Computed values

formula  symmetry  method  magnetization M [μ_B/atom]
Th2Cs2Se5  Cmce, no. 64  r2SCAN+rVV10  0.00